Formula  Symmetry  Method  Result
Cd4Se3O  Cm  DFT-r2SCAN  unit-cell volume 402.4 Å³; number of formula units Z 2; volume per atom 25.15 Å³
La2AlLuO6  Pm  DFT-PBE  conventional cell volume 168.3 Å³; number of atoms in the cell 10
Hf4TiMo  Amm2  N12  conventional cell volume (12 atoms) 236.1 Å³; volume per atom 19.68 Å³
Li2ReBr6  P-31m  r²SCAN+rVV10  unit cell volume 230.0 Å³; number of formula units Z 1
Sr2LaMg3Pd6Hg3  F222  DFT-r2SCAN  unit cell volume 1322 Å³; number of atoms in the cell 60
Hf2OsB2  P4/mbm  DFT-r2SCAN  cell volume 127.7 Å³; number of formula units Z 2
Ca2GeS4  Fddd  r²SCAN+rVV10  unit cell volume (Z = 8) 1382 Å³
SrRhP  P63/mmc  DFT-r2SCAN  cell volume V 128.5 Å³; number of atoms in the cell 6; volume per atom 21.41 Å³
Mo2Re2S5Te3  Pm  r²SCAN+D3(BJ)  volume of the conventional unit cell 244.8 Å³; number of formula units Z 1
CdHg3S4  Amm2  Stillinger-Weber (force field)  conventional cell volume 435.1 Å³; number of formula units Z 2
Na2CrO4·4H2O  P21/c  DFT-r2SCAN  unit cell volume (Z = 4) 793.4 Å³
PtNiCu2  R3m  EAM (force field)  unit cell volume (hexagonal axes) 146.3 Å³; number of atoms in the cell 12